Calculated properties

CaMo2O7 in Cmme was studied in r2SCAN meta-GGA, where its magnetization M equals 0.00 Bohr magnetons per atom.
Within r2SCAN meta-GGA, Li$_3$N$_5$Zr$_3$ in R3m, no. 160 is found to have a magnetization M of 0.00 Bohr magnetons per atom.
Within r2SCAN+U, Fe$_2$Mg$_2$O$_5$ in P2$_1$/c, no. 14 is found to have a magnetization M of 0.00 Bohr magnetons per atom.
Within r2SCAN+rVV10, Cs$_2$Pb$_5$Pd in Cmcm, no. 63 is found to have a magnetization M of 0.00 Bohr magnetons per atom.
Within r2SCAN+U+rVV10, NaTiCl3 in Fddd is found to have a magnetization M of 0.00 Bohr magnetons per atom.
Within DFT (PBE), Ho$_3$Pt$_4$Si$_4$ in Immm, no. 71 (remark: 4f moments left out) is found to have a magnetization M of 0.00 Bohr magnetons per atom.
Within r2SCAN+rVV10, Rb2Mg(TeO3)2 in R-3m is found to have a magnetization M of 0.00 Bohr magnetons per atom.
Within r2SCAN+rVV10, K$_2$Mo$_2$O$_7$ in P2$_1$/c, no. 14 is found to have a magnetization M of 0.00 Bohr magnetons per atom.
B$_2$Ir$_6$Sn$_5$ in P$\bar{6}$2m, no. 189 was studied in r2SCAN+rVV10, where its magnetization M equals 0.00 Bohr magnetons per atom.
Within r2SCANh, Ba4HfTi3O12 in R3m is found to have a magnetization M of 0.00 Bohr magnetons per atom.
tetragonal H$_2$Mg was studied in HSE06 hybrid DFT, where its magnetization M equals 0.00 Bohr magnetons per atom.
Within r2SCAN meta-GGA, PdPt$_2$Sn$_3$Zr$_3$ in P3m1, no. 156 is found to have a magnetization M of 0.00 Bohr magnetons per atom.
Within r2SCAN meta-GGA, FNaO$_2$Te in Pnma, no. 62 is found to have a magnetization M of 0.00 Bohr magnetons per atom.
U2Al3C4 in P63/mmc was studied in DFT (PBE), where its magnetization M equals 0.00 Bohr magnetons per atom.
CF$_2$LuTb in P3m1, no. 156 was studied in DFT (PBEsol) (remark: 4f moments left out), where its magnetization M equals 0.00 Bohr magnetons per atom.
Within r2SCAN meta-GGA, O$_6$Pa$_2$Sr in Immm, no. 71 is found to have a magnetization M of 0.00 Bohr magnetons per atom.
Within r2SCAN meta-GGA, HfMg$_2$O$_6$Ti in R3, no. 146 is found to have a magnetization M of 0.00 Bohr magnetons per atom.
Within r2SCAN+D3, Lu2(CN2)3 in R32 is found to have a magnetization M of 0.00 Bohr magnetons per atom.
SrPt in P63/mmc was studied in r2SCAN meta-GGA, where its magnetization M equals 0.00 Bohr magnetons per atom.
Within r2SCAN+rVV10, GeSiW in I4mm, no. 107 is found to have a magnetization M of 0.00 Bohr magnetons per atom.
Within r2SCAN meta-GGA, Al$_6$TcTi in P4/mmm, no. 123 (remark: the magnetic order is undecided) is found to have a magnetization M of 0.00 Bohr magnetons per atom.
Au$_2$BeSn in P4/mmm, no. 123 was studied in r2SCAN meta-GGA, where its magnetization M equals 0.00 Bohr magnetons per atom.
Be$_2$CN$_3$Rb in C2/c, no. 15 was studied in r2SCAN+rVV10, where its magnetization M equals 0.00 Bohr magnetons per atom.
Cd2ScSbO6 in R3 was studied in HSE06 hybrid DFT, where its magnetization M equals 0.00 Bohr magnetons per atom.